Crystal; Symmetry; System; Theory; RI at 589 nm (incl. excitons)
tetragonal ZnCa4O5; I4, #79; +5.4% shear strain between [001] and [110]; HSE06+BSE; 2.050
tetragonal Sr2GeO4; I4/mmm, #139; -; HSE06+BSE; 2.042
monoclinic ZrHfSr2O6; Cm, #8; -; HSE06+BSE; 2.041
GeSiO4; Cmmm; +4.5% shear strain between [001] and [100]; HSE06+BSE; 1.934
trigonal Cu2ScYO4; P-3m1, #164; -3.6% biaxial strain in the (0001) plane, other dimensions held; HSE06+BSE; 2.420
tetragonal AlBN2; P-4m2, #115; +1% biaxial strain in the (001) plane; HSE06+BSE; 2.137
rhombohedral LuLaCdSiO6; R3, #146; on the lattice of MgLaLuSiO6; HSE06+BSE; 2.112
monoclinic GaAlCa2Sb2O10; C2, #5; -; HSE06+BSE; 1.911
BaIn2O4; P21/m; -; HSE06+BSE; 2.094